Task: estimate the r2SCAN+rVV10 result for monoclinic AcKS4Ti [P21/m, No. 11].
Answer: volume of the unit cell (14 atoms) 386.4 Å³